Cs2PbCl4 (space group C2/m, no. 12) by r2SCAN -> volume of the unit cell 494.4 Å³, number of atoms in the cell 14
U3Fe3Sb4 (space group I-43d, no. 220) by PBEsol -> volume of the unit cell 765.6 Å³, number of formula units Z 4
UCu2As2 (space group P-3m1, no. 164) by PBEsol -> volume of the unit cell 89.73 Å³, number of atoms in the cell 5
ScBiO3 (space group R32) by MACE-MPA-0 (machine-learned potential) -> volume of the unit cell (hexagonal axes) 433.4 Å³, number of atoms in the cell 30, volume per atom 14.45 Å³
CaAgZnSi2 (space group I-4m2, no. 119) by HISS -> volume of the unit cell (Z = 2) 185.5 Å³
Na2Nb6C3O6 (space group P63/mcm) by r2SCAN -> volume of the unit cell (Z = 2) 413.8 Å³
NaLaSn2O6 (space group P4/mmm) by LAK -> volume of the unit cell 134.7 Å³, number of formula units Z 1
La3Ni2PdSn3 (space group P-62m, no. 189) by r2SCAN -> volume of the unit cell 205.3 Å³, number of atoms in the cell 9, volume per atom 22.81 Å³
SrB2SiS6 (space group P1, no. 1) by r2SCAN -> volume of the unit cell 186.6 Å³, number of atoms in the cell 10
AlV2O6F·2H2O (space group C2/m) by r²SCAN+rVV10 -> volume of the unit cell (32 atoms) 312.0 Å³
LiTlPbO4 (space group Imma, no. 74) by r2SCAN -> volume of the unit cell 401.5 Å³, number of atoms in the cell 28
HfTiNb2N4 (space group P2/m) by PBE -> volume of the unit cell (8 atoms) 85.62 Å³